* BiSrAsO₆ (P312): PBEsol+D3(BJ) (remark: doubtful: it includes the strain energy of another functional's geometry) ΔE_mix vs. P3̄1m SrBi₂O₆ and P3̄1m SrAs₂O₆ 24.19 meV per atom